Simulation summary

C on O's site next to interstitial Li in monoclinic HfO2 [P21/c] was studied in HSE06 (remark: C_O–Li_i(+5) may not be converged), where its metastable transition level ε(+6/+5) measured from the VBM equals 1.08 eV, its metastable transition level ε(+6/+5) measured down from the CBM equals 4.60 eV, its metastable transition level ε(+5/+4) measured from the VBM equals 2.69 eV and its metastable transition level ε(+5/+4) measured down from the CBM equals 3.00 eV.
The C(O)-C(O) associate in alpha-Al₂O₃ [R3̄c] was studied in HSE06 (remark: C_O–C_O(-4) may not be converged; a level of C_O–C_O may be missing), where its metastable transition level ε(-3/-4) measured from the VBM equals 5.89 eV and its metastable transition level ε(-3/-4) measured down from the CBM equals 2.22 eV.